crystal  space group  system  method  remark  result
Ba2SbBr  Fd-3m, #227  -  r²SCAN+rVV10  -  volume per atom 42.0 Å^3/atom
Sc2CrSi2  C2/m, #12  -  DFT-r2SCAN  -  Drude plasma frequency 1.63 eV; Fermi-surface rms average of v_F 1.80 ×10⁵ m/s; interconnect figure of merit ρλ 39.2 ×10⁻¹⁶ Ω m²; minimum plasma frequency 1.24 eV; ħω_p (max) 1.86 eV; ρλ product along the best axis 27.9 ×10⁻¹⁶ Ω m²
BaRu2O6  Pbam, #55  -  DFT-r2SCAN  -  m_e*[001] 2.1 m_0; electron effective mass along [010] 2.6 m_0; electron mass parallel to the a-axis 10 m_0
Sr2Ni4SnGe3  P-4m2, #115  -  DFT-r2SCAN  -  NN Ni–Ge separation 2.41 Å; NN Ni–Sn separation 2.54 Å; NN Sr–Ni separation 3.21 Å
titanium carbosilicide MAX phase  -  neutral Si-site vacancy, Si-rich chemical potentials  DFT-r2SCAN  -  E_f 2.00 eV
Cu6Zn3Ga2  C2/m, #12  -  DFT-r2SCAN  -  N_3d(E_F) of Cu in states/(eV·Cu atom) 0.068; N_3d(E_F) of Zn in states/(eV·Zn atom) 0.006; N_4s(E_F) of Ga in states/(eV·Ga atom) 0.046; N_4p(E_F) of Ga in states/(eV·Ga atom) 0.31
ScZnAl  Imma, #74  -  DFT-r2SCAN  -  σ_abs/V for a small spherical nanoparticle in water at λ = 400–700 nm 19 μm²/μm³; σ_abs/V for a small spherical nanoparticle in water at λ = 700–1350 nm 6.6 μm²/μm³
HfCo3B2  P6/mmm  -  PBEsol+DMFT  -  max. long-lived d moment (PM state) 0.098 Bohr magnetons; largest unscreened (instantaneous) d-shell local moment 1.415 Bohr magnetons; m*/m_band 1.253
Ba3Pd3Ge  Cmcm, #63  -  DFT-r2SCAN  -  ⟨V_Bader⟩(Ba) 28.4 Å³; ⟨V_Bader⟩(Pd) 26.9 Å³; ⟨V_Bader⟩(Ge) 26.8 Å³
Cd2SnGeP4  I-4, #82  substitutional C on the P site, at the chemical potential limit most favorable to the defect  r²SCAN with HSE06 band edges  -  defect formation energy ΔH_D,q (q = +3, E_F = E_V) 3.88 eV; defect formation energy ΔH_D,q (q = 0, E_F = E_V) 3.22 eV; defect formation energy ΔH_D,q (q = -1, E_F = E_V) 3.25 eV
MgScNO  P4/mmm, #123  pressurized to 2.5 GPa  HSEsol  -  theoretical VBM–CBM gap 1.86 eV
IGZO  R3m, #160  substitutional Na on the Zn site  r²SCAN with HSE06 band edges  further charges may be stable  emission FWHM at 300 K for electron capture in charge state 0 0.49 eV